{"formula": "C1 N2 Nb2 W1", "sg": "#156", "xc": "DFT-PBEsol", "unit cell volume [Å³]": 63.42, "number of atoms in the cell": 6}
{"formula": "CsAs4O6F", "sg": "P1", "xc": "rev-vdW-DF2", "unit cell volume [Å³]": 226.0, "number of atoms in the cell": 12}
{"formula": "Au1 Bi1", "sg": "#194", "xc": "DFT (r2SCAN)", "unit cell volume (Z = 2) [Å³]": 102.6}
{"formula": "Pt3Te2", "sg": "R32", "xc": "hybrid DFT (HSE06)", "unit cell volume (hexagonal axes, Z = 3) [Å³]": 315.8}
{"formula": "Co1 Li2 Se2", "sg": "#72", "xc": "DFT (r2SCAN)", "unit cell volume (20 atoms) [Å³]": 408.0}
{"formula": "As1 Se2", "sg": "#12", "xc": "rev-vdW-DF2", "unit cell volume [Å³]": 592.3, "number of atoms in the cell": 24}
{"formula": "Ca1 Ge1 Mo1 O6", "sg": "#149", "xc": "PET-MAD-S 1.6 (machine-learned potential)", "unit cell volume (9 atoms) [Å³]": 110.6}
{"formula": "Si2 Th3", "sg": "#127", "xc": "DFT (r2SCAN)", "unit cell volume (Z = 2) [Å³]": 257.5, "volume per atom [Å³]": 25.75}
{"formula": "In5GaP6", "sg": "P-4m2", "xc": "vdW-DF-cx", "unit cell volume (Z = 1) [Å³]": 303.1, "volume per atom [Å³]": 25.26}
{"formula": "Au1 Pd2 Zn1", "sg": "#123", "xc": "DFT (r2SCAN)", "unit cell volume [Å³]": 60.22, "number of formula units Z": 1, "volume per atom [Å³]": 15.05}
{"formula": "Ti2SnB3", "sg": "P-3m1", "xc": "DFT (r2SCAN)", "unit cell volume [Å³]": 139.8, "number of atoms in the cell": 12, "volume per atom [Å³]": 11.65}
{"formula": "Hg2 Se1 Sn2 Te3", "sg": "#166", "xc": "DFT-PBEsol", "unit cell volume (hexagonal axes) [Å³]": 665.9, "number of formula units Z": 3}